Simulation summary

We ran DFT (r2SCAN) on CrCoP (Pnma) and found that its magnetisation is 0.48 T and its spin polarisation at Fermi level is 6 %.